Computed values

theta-Al2O3 (C2/m), Ga on Al's site next to a vacancy of O
functional: PBE0
E_b for Ga(Al)× + V(O)× ⇌ (Ga(Al)–V(O))× (positive means attraction): 1.28 eV
E_b for Ga(Al)× + V(O)′ ⇌ (Ga(Al)–V(O))′ (positive means attraction): 1.47 eV

zinc-blende SiGe (F-43m), vacancy of Si next to a vacancy of Si, an ordered alloy
functional: HSE06
remark: v_Si–v_Si(0) can rearrange into a lower defect; v_Si–v_Si can rearrange into a lower defect
E_b for V(Si)× + V(Si)× ⇌ (V(Si)–V(Si))× (positive means attraction): 0.87 eV

cubic Y2O3 (Ia-3), N on O's site next to a vacancy of O
functional: HSE06
E_b for N(O)•• + V(O)•• ⇌ (N(O)–V(O))•••• (positive means attraction): -0.51 eV
E_b for N(O)× + V(O)•• ⇌ (N(O)–V(O))•• (positive means attraction): 0.17 eV
E_b for N(O)′ + V(O)•• ⇌ (N(O)–V(O))• (positive means attraction): 0.93 eV
E_b for N(O)′ + V(O)• ⇌ (N(O)–V(O))× (positive means attraction): 0.45 eV
E_b for N(O)′ + V(O)× ⇌ (N(O)–V(O))′ (positive means attraction): 0.09 eV
E_b for N(O)′ + V(O)′ ⇌ (N(O)–V(O))′′ (positive means attraction): -0.13 eV

hexagonal La2O3, F–vacancy complex (FO–VLa)
functional: PBE0
remark: F_O–v_La can rearrange into a lower defect
E_b for F(O)• + V(La)′′′ ⇌ (F(O)–V(La))′′ (positive means attraction): 0.64 eV
E_b for F(O)′ + V(La)′′′ ⇌ (F(O)–V(La))′′′′ (positive means attraction): 0.20 eV

monoclinic HfO2 (No. 14), S–F complex (S(O)–F(i))
functional: HSE06
remark: S_O–F_i can rearrange into a lower defect; the host may rearrange around F_i(0); F_i can rearrange into a lower defect
E_b for S(O)•• + F(i)× ⇌ (S(O)–F(i))•• (positive means attraction): 2.46 eV

2H-MoS2 (P63/mmc), P on S's site next to a vacancy of Mo
functional: r²SCAN
remark: P_S–v_Mo can rearrange into a lower defect
E_b for P(S)′ + V(Mo)′ ⇌ (P(S)–V(Mo))′′ (positive means attraction): 0.80 eV

ordered Hf0.5Zr0.5O2 (No. 7), Sr–Y complex (SrHf–YZr), an ordered alloy
functional: HSE06
E_b for Sr(Hf)× + Y(Zr)′ ⇌ (Sr(Hf)–Y(Zr))′ (positive means attraction): 0.10 eV
E_b for Sr(Hf)′′ + Y(Zr)′ ⇌ (Sr(Hf)–Y(Zr))′′′ (positive means attraction): -0.25 eV

alpha-quartz SiO2, As–H complex (As(Si)–H(i))
functional: r²SCAN
E_b for As(Si)′ + H(i)• ⇌ (As(Si)–H(i))× (positive means attraction): 3.25 eV
E_b for As(Si)′ + H(i)′ ⇌ (As(Si)–H(i))′′ (positive means attraction): -0.35 eV

rutile GeO2 (No. 136), Sb–vacancy complex (SbGe–VGe)
functional: PBE0
remark: v_Ge(-4) may not be converged; v_Ge can rearrange into a lower defect
E_b for Sb(Ge)• + V(Ge)′′′′ ⇌ (Sb(Ge)–V(Ge))′′′ (positive means attraction): 1.86 eV

GaAs, Se–vacancy complex (SeAs–VAs)
functional: HSE06
remark: the host may rearrange around Se_As–v_As(0); Se_As–v_As can rearrange into a lower defect; v_As can rearrange into a lower defect
E_b for E_F at midgap (positive means attraction): 0.33 eV
E_b for neutral pair from neutral constituents (positive means attraction): 1.28 eV

cubic In2O3, N–Zn complex (NO–ZnIn)
functional: HSE06
E_b for N(O)•••• + Zn(In)× ⇌ (N(O)–Zn(In))•••• (positive means attraction): 2.73 eV
E_b for N(O)•••• + Zn(In)′ ⇌ (N(O)–Zn(In))••• (positive means attraction): 2.64 eV
E_b for N(O)••• + Zn(In)′ ⇌ (N(O)–Zn(In))•• (positive means attraction): 2.49 eV
E_b for N(O)•• + Zn(In)′ ⇌ (N(O)–Zn(In))• (positive means attraction): 1.75 eV
E_b for N(O)× + Zn(In)′ ⇌ (N(O)–Zn(In))′ (positive means attraction): 0.29 eV

HfSiO4 (No. 141), Al–Si complex (AlSi–SiHf)
functional: PBE0
remark: Al_Si–Si_Hf can rearrange into a lower defect
E_b for Al(Si)× + Si(Hf)× ⇌ (Al(Si)–Si(Hf))× (positive means attraction): 1.03 eV
E_b for Al(Si)′ + Si(Hf)× ⇌ (Al(Si)–Si(Hf))′ (positive means attraction): 0.69 eV
E_b for Al(Si)′ + Si(Hf)′ ⇌ (Al(Si)–Si(Hf))′′ (positive means attraction): 0.28 eV
E_b for Al(Si)′ + Si(Hf)′′ ⇌ (Al(Si)–Si(Hf))′′′ (positive means attraction): -0.27 eV

wurtzite GaN (P63mc), Li on Ga's site next to Li on Ga's site
functional: HSE06
E_b for Li(Ga)′′ + Li(Ga)′ ⇌ (Li(Ga)–Li(Ga))′′′ (positive means attraction): -0.31 eV

c-BN, vacancy–H complex (V(B)–H(i))
functional: HSE06
remark: v_B(-3) may not be converged
E_b for E_F at the CBM (positive means attraction): 3.70 eV

β-Si3N4 (No. 176), O–O complex (O(i)–O(i))
functional: PBE0
remark: O_i–O_i can rearrange into a lower defect; the host may rearrange around O_i(-2)
E_b for O(i)′′ + O(i)× ⇌ (O(i)–O(i))′′ (positive means attraction): 1.74 eV

InGaZnO4 (P2/m), Sn on In's site next to interstitial H, an ordered alloy
functional: HSE06
E_b for E_F at the VBM (positive means attraction): -0.41 eV
E_b for E_F at midgap (positive means attraction): -0.41 eV
E_b for E_F at the CBM (positive means attraction): -0.41 eV
E_b for neutral pair from neutral constituents (positive means attraction): -0.41 eV

Ge, B–F complex (B(Ge)–F(i))
functional: HSE06
E_b for E_F at the VBM (positive means attraction): 0.79 eV
E_b for E_F at midgap (positive means attraction): 0.28 eV
E_b for E_F at the CBM (positive means attraction): -0.27 eV
E_b for neutral pair from neutral constituents (positive means attraction): 1.03 eV

zircon (ZrSiO4), vacancy–H complex (V(Si)–H(i))
functional: r²SCAN
remark: v_Si can rearrange into a lower defect
E_b for V(Si)′′′′ + H(i)• ⇌ (V(Si)–H(i))′′′ (positive means attraction): 3.64 eV

monoclinic ZrO2 (P21/c), Ca on Zr's site next to Sr on Zr's site
functional: r²SCAN
remark: the host may rearrange around Ca_Zr–Sr_Zr(0); the host may rearrange around Ca_Zr(0); the host may rearrange around Sr_Zr(0)
E_b for Ca(Zr)× + Sr(Zr)× ⇌ (Ca(Zr)–Sr(Zr))× (positive means attraction): 1.28 eV

sinoite (Si2N2O), N–H complex (N(O)–H(i))
functional: PBE0
E_b for N(O)× + H(i)• ⇌ (N(O)–H(i))• (positive means attraction): 0.77 eV
E_b for N(O)′ + H(i)• ⇌ (N(O)–H(i))× (positive means attraction): 2.89 eV
E_b for N(O)′ + H(i)′ ⇌ (N(O)–H(i))′′ (positive means attraction): -0.52 eV

CuAu-I ordered In0.5Ga0.5As (No. 115), Te–Te complex (TeAs–TeAs), an ordered alloy
functional: r²SCAN
E_b for Te(As)• + Te(As)• ⇌ (Te(As)–Te(As))•• (positive means attraction): -0.25 eV

2H-WSe2 (No. 194), Mo–H complex (Mo(W)–H(i))
functional: HSE06
E_b for Mo(W)× + H(i)• ⇌ (Mo(W)–H(i))• (positive means attraction): 0.00 eV
E_b for Mo(W)× + H(i)× ⇌ (Mo(W)–H(i))× (positive means attraction): 0.25 eV

diamond cubic Si (Fd-3m), C on Si's site next to interstitial H
functional: r²SCAN
E_b for C(Si)× + H(i)• ⇌ (C(Si)–H(i))• (positive means attraction): 0.47 eV
E_b for C(Si)× + H(i)× ⇌ (C(Si)–H(i))× (positive means attraction): 1.10 eV
E_b for C(Si)× + H(i)′ ⇌ (C(Si)–H(i))′ (positive means attraction): 0.78 eV

tungstenite (WS2) (No. 194), C–C complex (CS–CS)
functional: HSE06
E_b for C(S)× + C(S)× ⇌ (C(S)–C(S))× (positive means attraction): 0.70 eV
E_b for C(S)′ + C(S)× ⇌ (C(S)–C(S))′ (positive means attraction): 0.87 eV
E_b for C(S)′ + C(S)′ ⇌ (C(S)–C(S))′′ (positive means attraction): 0.49 eV